Crystal & Symmetry & Theory & Remark & Total spin moment [μB per formula unit] \\
\hline
PtSnTe & P2$_1$3 & r²SCAN & - & 0.00 \\
AgGe$_2$As$_3$ & Cmc2$_1$ & r2SCAN+D4 & - & 0.00 \\
Y3Ti3O8Se2 & P21/m & r2SCAN+U & - & 0.00 \\
ZnIn$_4$P$_4$S & R3m & r2SCAN+rVV10 & - & 0.00 \\
Zr3Sn4Sb2 & C2 & r²SCAN & - & 0.00 \\
mohite (dicopper tin trisulfide) & - & r²SCAN & - & 0.00 \\
beta-indium monoselenide & - & r²SCAN & - & 0.00 \\
VPt$_2$S$_4$Te$_2$ & C2/m & DFT-LDA & another spin order may be lower & 1.32 \\